Computed values

| Formula | Symmetry | Case | Method | Remark | Result |
|---|---|---|---|---|---|
| monoclinic ZrO₂ | P2₁/c | defect pair of F in an interstitial position and a substitutional Mg impurity at the Zr site (Fᵢ–Mg_Zr) | hybrid DFT (HSE06) | Mg_Zr–F_i can rearrange into a lower defect | net spin moment (charge -3) 0 μB |
| alpha-Al2O3 | R-3c | Ca on Al's site next to a vacancy of Al | hybrid DFT (HSE06) | Ca_Al–v_Al(0) can rearrange into a lower defect; Ca_Al–v_Al can rearrange into a lower defect | net spin moment (charge 0) 2 μB |